* AgTlTe [Pnma, No. 62]: r²SCAN lowest optical phonon at the zone centre (negative if imaginary) 21.84 cm⁻¹
* Mn2FeGaO6 [P1, No. 1]: r²SCAN+U elastic constant (C11) 337 GPa, elastic constant (C12) 154 GPa, elastic constant (C13) 127 GPa, elastic constant (C22) 307 GPa, elastic constant (C23) 132 GPa, elastic constant (C33) 300 GPa
* FeAl2TeO8 [Cmmm, No. 65], for T = 600 K: r²SCAN+U lattice thermal conductivity 16 W/(m K), isotopically pure lattice thermal conductivity 17 W/(m K), lattice thermal conductivity in 100 nm grains 11 W/(m K), lattice thermal diffusivity 4.2 mm²/s, isochoric heat capacity 3.89 MJ/(m³ K), heat capacity weighted anharmonic linewidth percent of frequency 1.6
* EuMg2H6 [P4/mmm, No. 123]: r²SCAN shear modulus 26.7 GPa, Young's modulus 66.9 GPa, Poisson ratio 0.25, density 3.10 g/cm³, hydrostatic bulk modulus 44.9 GPa, universal anisotropy index 0.68
* Rh4InSn6 [I-42m, No. 121], (001)-oriented surface, film 14.5 angstroms in thickness: r²SCAN+SOC surface energy 0.98 J/m²
* MgNiP [I4/mmm, No. 139]: r²SCAN density of states within about 0.2 eV of the Fermi level 0.232 states/eV per atom, Drude plasma energy (mean over directions) 3.961 eV, Drude plasma energy (in the basal plane) 4.495 eV, Drude plasma energy (along c) 2.580 eV, resistivity times mean free path, ρλ (mean over directions) 20.58 10⁻¹⁶ Ω m², resistivity times mean free path, ρλ (in the basal plane) 16.49 10⁻¹⁶ Ω m²
* monolayer PdS2 on Au(100): r²SCAN+rVV10 unrelaxed work of separation 0.795 J/m², spacing 2.44 Å, work function of the contact 5.168 eV, change of vacuum level on adding the sheet -0.528 eV
* TlNdS2 [R-3m, No. 166]: r²SCAN+rVV10 shifted to the HSE06 gap (remark: 4f levels left out) theoretical onset above band gap 0.91 eV, onset of direct absorption at 10 per μm 3.89 eV, direct absorption at 589 nm 0.00 per μm, efficiency of an ideal solar cell 0.5 μm thick by direct absorption 2.6 %
* ScSbTe3 [Pnma, No. 62], for T = 300 K: r²SCAN+rVV10 lattice thermal conductivity (a) 0.77 W/(m K), lattice thermal conductivity (b) 2.1 W/(m K), lattice thermal conductivity (c) 0.44 W/(m K)
* YNbO4 [P2/c, No. 13]: r²SCAN (remark: without LO-TO splitting) highest zone-center phonon frequency 805 cm⁻¹ [experiment: YNbO4 (M fergusonite (monoclinic), C2/c): highest zone-centre phonon 832 cm⁻¹ (Raman-active modes only, Raman spectroscopy)]
* Y2PdZn5 [Cmcm, No. 63]: r²SCAN plasma frequency 3.81 eV, rms Fermi velocity 4.93 ×10⁵ m/s, resistivity times mean free path 17.5 ×10⁻¹⁶ Ω m², lowest plasma frequency 2.58 eV, highest plasma frequency 4.91 eV, resistivity times mean free path along best axis 10.8 ×10⁻¹⁶ Ω m²
* tetradymite-type Bi2Te2Se: r²SCAN+rVV10 shear modulus 18 GPa, Young's modulus 46 GPa
* SrCaSn [Pnma], (001) surface, ending in Sr over Sn, from the bulk band edges: HSE06 surface electron affinity 2.00 eV
* ordered Hf0.5Zr0.5O2 [Pc, No. 7], Ta incorporated on the Hf sublattice complexed with a Hf vacancy defect, atomically ordered alloy: r²SCAN (remark: the host may rearrange around Ta_Hf–v_Hf(+1); the host may rearrange around Ta_Hf–v_Hf(0)) transition level above valence band (+1/0) 0.60 eV
* C12H11AgF3N3O3S2 [P-1]: r²SCAN+rVV10 field gradient Vzz (Ag) -21.8 ×10²¹ V/m², field gradient's asymmetry (Ag) 0.12
* Ni3Pt2 [P-1, No. 2]: r²SCAN plasma frequency 4.74 eV, rms Fermi velocity 3.48 ×10⁵ m/s, resistivity times mean free path 9.82 ×10⁻¹⁶ Ω m², lowest plasma frequency 4.54 eV, highest plasma frequency 4.95 eV, resistivity times mean free path along best axis 9.05 ×10⁻¹⁶ Ω m²